Compound	Symmetry	System	Method	50% thermal conductivity accumulation frequency [1/cm]	90% thermal conductivity accumulation frequency [1/cm]
Tb₇CoI₁₂	R3̄	at T = 300 K	r2SCAN+rVV10	20	58
perovskite Mn₂CrSbO₆	-	at T = 600 K	r2SCAN+U	66	326
AlTaO₄	C2/m	at T = 300 K	DFT (r2SCAN)	65	160
La₂CoCrO₆	P2₁/c	at T = 300 K	r2SCAN+U	59	257
Nb3Si2	P4/mbm	at 600 K	DFT (r2SCAN)	100	167
Li₃SrMnN₃	R3̄	at T = 300 K	DFT (r2SCAN)	66	177
ScGaTeO₆	P3̄1c	at T = 600 K	DFT (r2SCAN)	80	241
BaTh(PO4)2	C2/c	at 600 K	DFT (r2SCAN)	47	547